Q: What does PET-OMAD-S (machine-learned potential) give for trigonal C3 Ta4 Zr2 (space group P3m1, trigonal)?
A: The volume of the conventional unit cell (9 atoms) is 130.5 Å³ and the volume per atom is 14.50 Å³.

Task: estimate the r2SCAN result for orthorhombic Mg3 S2 Se1 (space group Immm, orthorhombic).
Answer: volume of the conventional unit cell (Z = 2) 222.7 Å³

Task: estimate the PBEsol+D3(BJ)-ATM result for cubic Al1 Cd7 (space group Fm3̄m, cubic).
Answer: volume of the conventional unit cell 629.6 Å³ and number of formula units Z 4

Q: What does mBEEF give for trigonal Ca2 Hg1 O3 (space group P3̄m1, trigonal)?
A: The volume of the conventional unit cell is 86.50 Å³ and the number of atoms in the cell is 6.

Task: estimate the HSE06 result for orthorhombic Ru5 Si1 (space group Cmmm, orthorhombic).
Answer: volume of the conventional unit cell (Z = 2) 158.6 Å³

Task: estimate the BEEF-vdW result for hexagonal Ba2 Ir1 (space group P6₃mc, hexagonal).
Answer: volume of the conventional unit cell (Z = 2) 271.3 Å³

Task: estimate the LDA result for hexagonal Hf1 N2 Zr1 (space group P6̄m2, hexagonal).
Answer: volume of the conventional unit cell (4 atoms) 45.23 Å³

Q: What does r2SCAN give for orthorhombic La1 Mg1 Si1 (space group Pnma, orthorhombic)?
A: The volume of the conventional unit cell is 293.2 Å³ and the number of atoms in the cell is 12.

Q: What does r2SCAN give for L12 PtPd₃?
A: The volume of the conventional unit cell (Z = 1) is 59.85 Å³.

Q: What does r2SCAN give for Ta2Os (space group I4/mmm)?
A: The volume of the conventional unit cell (Z = 2) is 99.60 Å³.

Task: estimate the rVV10 result for orthorhombic Mo1 S1 Te1 (space group Pmmn, orthorhombic).
Answer: volume of the conventional unit cell 274.5 Å³ and number of formula units Z 4

Task: estimate the r2SCAN+rVV10 result for tetragonal Al2 Ca3 Ge2 O12 Sr1 (space group P4̄m2, tetragonal).
Answer: volume of the conventional unit cell 208.6 Å³ and number of formula units Z 1

Q: What does PET-OMAD-S (machine-learned potential) give for CaCu5-type SrPt₅?
A: The volume of the conventional unit cell (6 atoms) is 109.7 Å³.

Task: estimate the HSE06+D3 result for monoclinic Ca₄LaO(BO₃)₃ (lanthanum calcium oxyborate) (space group Cm, monoclinic).
Answer: volume of the conventional unit cell 453.6 Å³, number of formula units Z 2 and volume per atom 12.60 Å³

Task: estimate the r2SCAN result for Ta8Nb2Au (space group C2/m).
Answer: volume of the conventional unit cell 393.6 Å³ and number of atoms in the cell 22

Q: What does HSE06 give for ThSnS3 (space group P21/m)?
A: The volume of the conventional unit cell is 251.1 Å³ and the number of atoms in the cell is 10.

Q: What does LAK give for rhombohedral Au1 In1 Se2 (space group R3m, rhombohedral)?
A: The volume of the conventional unit cell (hexagonal axes, Z = 3) is 297.1 Å³.

Q: What does r2SCAN give for tetragonal O6 Sn1 Sr2 Zr1 (space group I4/m, tetragonal)?
A: The volume of the conventional unit cell (Z = 2) is 271.8 Å³ and the volume per atom is 13.59 Å³.

Q: What does PBEsol give for cubic Os1 Sb1 V1 (space group F4̄3m, cubic)?
A: The volume of the conventional unit cell (Z = 4) is 217.8 Å³.

Task: estimate the LDA result for orthorhombic Pb2 S3 Se1 (space group Pmc2₁, orthorhombic).
Answer: volume of the conventional unit cell 277.0 Å³ and number of formula units Z 2

Task: estimate the EAM (force field) result for Ni (space group Im-3m).
Answer: volume of the conventional unit cell 22.10 Å³ and number of atoms in the cell 2

Q: What does PBEsol give for tetragonal Co1 Fe2 Ni1 (space group P4/mmm, tetragonal)?
A: The volume of the conventional unit cell (4 atoms) is 43.88 Å³.

Q: What does r2SCAN give for monoclinic Ge3 N2 Th4 (space group C2/m, monoclinic)?
A: The volume of the conventional unit cell is 433.8 Å³, the number of atoms in the cell is 18 and the volume per atom is 24.10 Å³.

Task: estimate the HSE06 result for monoclinic Hf1 Nb2 O8 Sr1 (space group C2/m, monoclinic).
Answer: volume of the conventional unit cell 407.4 Å³, number of atoms in the cell 24 and volume per atom 16.98 Å³